Calculated properties

Within r2SCAN with HSE06 band edges, interstitial Ba in orthorhombic Ba2SiO4 (Pnma) (remark: further charges may be stable) is found to have a zero-phonon transition energy for hole capture by the q = +1 defect of 4.89 eV, a structural relaxation energy after a defect of charge +1 captures a hole of 1.06 eV, an emission maximum assuming radiative hole capture by a center of charge +1 of 3.83 eV and a luminescence band width at 300 K for capture of a hole by the defect with charge +1 of 0.60 eV.

Within r2SCAN with HSE06 band edges, a N(O) center in monoclinic rubidium tantalate (4i site at (0.12, 0, 0.45)) (remark: further charges may be stable) is found to have a number of unpaired electrons in the +3 charge state of 0.00, a number of unpaired electrons in the +2 charge state of 1, a number of unpaired electrons in the 0 charge state of 1 and a number of unpaired electrons in the -1 charge state of 0.00.

the rock-salt strontium monosulfide(110) surface (outermost layer half a plane of SrS, subsurface SrS, from the bulk band edges) was studied in HSE06, where its surface electron affinity equals 1.78 eV.

Within r2SCAN, Na2CaUS4 (I-4m2) is found to have an E above hull of 29 meV atom⁻¹, a cohesive energy Ec of 4.56 eV atom⁻¹, a ρ_calc of 4.09 g/cc and an energy of formation including the spin-orbit interaction of -1.874 eV atom⁻¹.

C10H18BaN2O18 (C2/m) was studied in r2SCAN+rVV10 shifted to the HSE06 gap, where its direct optical absorption onset E_onset at 1 μm⁻¹ equals 5.31 eV, its calculated blueshift of the absorption onset from the bandgap equals 0.42 eV, its direct optical absorption onset E_onset at 10 μm⁻¹ equals 6.11 eV, its α_dir(589 nm) equals 0.00 per μm and its ideal PCE at 0.5 μm absorber thickness (direct transitions only) equals 0.0 %.

Within r2SCAN + SOC, triclinic C13H11NS2 (P-1) is found to have a spin splitting of the valence band of 0.00 meV, a k-linear spin-splitting coefficient of the valence band of 0.00 eV Å, a CB spin splitting of 0.00 meV and a coefficient α of the linear-in-k spin splitting in the conduction band of 0.00 eV Å.

Within r2SCAN+rVV10, orthorhombic Sr2BiGaSe5 (Cmc21) is found to have an energy separation between the two highest valence bands of 0.16 eV.

Within r2SCAN, InSn2ON3 (R-3m) is found to have a formation energy of -0.39 eV atom⁻¹.

orthorhombic BiInSn2Se5 (Cmc21) was studied in r2SCAN+rVV10, where its hydrostatic pressure coefficient of the energy gap equals -68.7 meV/GPa, its calculated hydrostatic deformation potential of the gap (dE_g/dlnV) equals 1.75 eV, its calculated change in the smallest direct energy gap per unit volumetric strain equals 1.64 eV and its incompressibility K equals 25.5 GPa.

Sr(BF4)3 (P63/m) was studied in r2SCAN, where its V/N equals 13.8 Å³ per atom.

orthorhombic Ca2TaWN5 (Cmc21) was studied in r2SCAN, where its maximum phonon frequency equals 959 cm-1 and its maximum longitudinal phonon frequency at the Gamma point equals 939 cm-1.

Within SevenNet-0 (machine-learned potential), Ba2InO4 (I4/mmm) is found to have a V/N of 17.8 Å³ per atom.

Within r2SCAN+rVV10 shifted to the HSE06 gap, orthorhombic RaPb4S5 (Immm) is found to have a RI at 589 nm (along a) of 3.89, a n (E ∥ b, λ = 589 nm) of 3.99 and an index of refraction along c at a wavelength of 589 nm of 3.72.

Within the Boltzmann equation for a metal (r2SCAN, scaled by Ziman's formula, with PBEsol's spin-orbit correction), orthorhombic Lu2CoGe6 (Amm2) is found to have a ρph(77 K) from Ziman's formula (r2SCAN, with any SOC correction) of 8.79 micro-ohm cm.

tetragonal V3Fe4 (I4/mmm) (biaxial ε∥ = -1%, (001) plane) was studied in r2SCAN (remark: doubtful), where its average DOS within approximately ±0.2 eV of the Fermi level equals 0.453 states/eV per atom, its spin polarisation in the vicinity of the Fermi level equals -2.04 % and its highest spin moment of any atom equals 2.373 μ_B.

rhombohedral PtNi2Si4 (R-3m) (at p = 9 GPa) was studied in HSEsol, where its average DOS within approximately ±0.2 eV of the Fermi level equals 0.198 states/eV per atom.

rhombohedral Tl3RhO6 (R-3) was studied in r2SCAN, where its single-crystal elastic constant C15 equals 10.3 GPa.

Within r2SCAN+rVV10, orthorhombic RbAg2AsS4 (I222) is found to have a density of states effective mass for electrons of 0.59 mₑ, a CB effective density of states at 300 K of 1.1e+19 cm^-3, a splitting between the lowest and second-lowest conduction bands of 1.61 eV, an effective mass of holes of 0.50 mₑ, a hole density-of-states effective mass of 0.50 mₑ and an effective density of states in the valence band at 300 K of 8.9e+18 cm^-3.

Within HSE12, monoclinic La4NbAs2Te (P2/m) (remark: doubtful: the run may have ended in a false, metastable or unconverged electronic or spin state) is found to have an average DOS within approximately ±0.2 eV of the Fermi level of 0.429 states/eV per atom.

Within HSE06, orthorhombic Ta3VCo2 (Fmm2) (+1.5% strain applied along the [001] axis) is found to have a calculated band-gap energy of 0.00 eV.

the TaN(11-20) [P-62m]/cubic BaZrO3(100) interface was studied in r2SCAN+rVV10, where its shortest nearest-neighbour distance across the interface equals 1.85 Å.

Within r2SCAN+D4, LiAg5Br6 (P3m1) is found to have a V/N of 27.6 Å³ per atom.

tetragonal MgInAlSe4 (I-4) was studied in r2SCAN and r2SCAN+rVV10, where its largest electro-optic tensor element rij equals 3.69 pm/V, its max. electro-optic FOM (n³r) equals 46.5 pm/V and its max. EO figure of merit n³r/εr (εr parallel to the field) equals 5.67 pm/V.

Within r2SCAN+rVV10, tetragonal ZnSiBi2 (I-42d) is found to have a V/N of 30.1 Å³ per atom.

rhombohedral Nb3WO6 (R3) was studied in PET-MAD-S 1.6 (machine-learned potential), where its V/N equals 11.4 Å³ per atom.

Within r2SCAN, tetragonal CaCu9Ge4 (I4/mcm) is found to have a Vzz at the Ca nucleus of -0.43 ×10²¹ V/m², an asymmetry parameter η of the Ca EFG tensor of 0.00, a Ca NQCC (absolute value) of 0.421 MHz, a maximum calcium nuclear quadrupole resonance (NQR) frequency of 0.090 MHz, a Vzz at the Ge nucleus of -6.18 ×10²¹ V/m² and an asymmetry parameter η of the Ge EFG tensor of 0.89.

Within vdW-DF2, a two-dimensional structure of nickel monotelluride (NiTe) (remark: doubtful) is found to have a WF of 5.00 eV.

Ga2SiTe (I-42d) was studied in r2SCAN+rVV10, where its shear elastic modulus equals 35.8 GPa, its elastic modulus (E) equals 89.4 GPa, its lateral contraction ratio ν equals 0.25, its ρ_calc equals 4.81 g/cc, its incompressibility K equals 59.4 GPa and its universal elastic anisotropy index equals 0.39.

hexagonal TbAg3(CN)6·3H2O (P63/mcm) was studied in r2SCAN+rVV10, where its O–H nearest-neighbor distance equals 0.97 Å, its C–N nearest-neighbor distance equals 1.16 Å, its Ag–C nearest-neighbor distance equals 2.04 Å and its Tb–O nearest-neighbor distance equals 2.36 Å.

Within r2SCAN, rhombohedral Cu2Cr3AsS8 (R-3m) is found to have a calculated band-gap energy of 0.00 eV.

GaTeSe2 (P1) was studied in r2SCAN+rVV10, where its single-crystal elastic constant C45 equals -2.4 GPa, its single-crystal elastic constant C46 equals -2.1 GPa and its single-crystal elastic constant C56 equals 2.1 GPa.

HfTi2Zn (P4/mmm) was studied in r2SCAN, where its DOS at the Fermi level equals 0.79 per eV per atom.